Simulation summary

N2NbSm [Pnma, orthorhombic] by HSE06 (remark: 4f levels left out) -> calculated E_g 0.00 eV
LaY4Se5 [R-3m], (11-20) surface, 4.0 Å film by HSEsol -> WF 2.93 eV
Na2CePuS4 [P2/m] by r²SCAN -> DOS effective mass m_d* of the conduction band 14 m_0, effective density of states in the conduction band at 300 K 1.3e+21 cm^-3, energy separation to the next conduction band of the same spin 0.05 eV, valence-band density-of-states effective mass 28 m_0, effective DOS N_v (T = 300 K) 3.7e+21 cm^-3, spacing between the uppermost valence band and the next one of like spin 0.61 eV
BaEu2NiO5 [Immm, orthorhombic] by r2SCAN+U -> d ln M/d ln V 0.08, bulk modulus B 132 GPa
CuLa2O6Ti [P21/c, monoclinic] by r²SCAN -> first-neighbor distance r(Ti–O) 1.94 Å, first-neighbor distance r(Cu–O) 1.95 Å, first-neighbor distance r(La–O) 2.41 Å
CrNi6Rh [P-6m2, hexagonal] by r²SCAN -> saturation magnetization 1.11 T, DOS spin polarization at E_F -22 %
crystalline NiW on amorphous ZrO2 with 7 O/nm² between them by r2SCAN with HSE06 band edges (remark: a learned potential made the glass; doubtful) -> E_F − E_v at the interface 3.313 eV
HfMgO6Sc2 [R-3, rhombohedral] by PBEsol -> ΔH_f -3.34 eV atom⁻¹
monoclinic strontium cobalt tungstate by r2SCAN+U -> Neel temperature 21 K, MFA critical temperature T_c 33 K, Curie–Weiss temperature -32 K, spin-wave bandwidth 5.8 meV, maximum spin-wave velocity 4.0 km s⁻¹; vs measured: Sr(Co0.5W0.5)O3 (alloy, perovskite, I4/m): Néel temperature = 22 K
Ga4TeSe2S [Pm] by rVV10 (remark: without LO-TO splitting) -> top zone-centre optical mode 302 1/cm
Fm-3m LaH2(110) contact to Fm-3m MgO(100), fit 2 by r2SCAN+rVV10 with HSE06 band edges (remark: this method failed a lab check: a barrier's change between two metals on one substrate) -> E_c − E_F at the interface 2.18 eV, E_F − E_v at the interface 4.51 eV
PSSe3Y [P-1, triclinic] by r2SCAN+rVV10 -> CBM effective mass 0.84 m_0